Computed values

Pm-3m CuAu3(110) on Pnma Bi2S3(100) / r2SCAN+rVV10 / minimum distance across the interface d_min 2.23 Å
hexagonal NbB₂(101̄1)/cubic CsPbBr₃(100) junction / r2SCAN+rVV10 / minimum distance across the interface d_min 2.80 Å / interface dipole potential step ΔV 0.262 eV
tetragonal V₈N(100)/skutterudite IrAs₃(100) junction / r2SCAN+rVV10 / minimum distance across the interface d_min 2.40 Å
monoclinic Ni₃Sn₄(100)/orthorhombic Ag₃Sn(100) junction / r2SCAN+rVV10 / minimum distance across the interface d_min 2.48 Å
rhombohedral Bi(0001)/orthorhombic Sb₂S₃(100) junction / r2SCAN+rVV10 / minimum distance across the interface d_min 3.44 Å / interface dipole potential step ΔV -0.23 eV
P-3m1 PtSe2(0001) on C2/c MgGeO3(11-1) / r2SCAN+rVV10 / minimum distance across the interface d_min 2.52 Å / interface dipole potential step ΔV -2.11 eV
fcc Al(111)/tetragonal CaO₂(001) junction / r2SCAN+rVV10 / minimum distance across the interface d_min 1.77 Å / interface dipole potential step ΔV 0.807 eV
Fm-3m Ag(111) on R-3c Ba3W2O9(11-23) / r2SCAN+rVV10 / minimum distance across the interface d_min 2.44 Å / interface dipole potential step ΔV 0.782 eV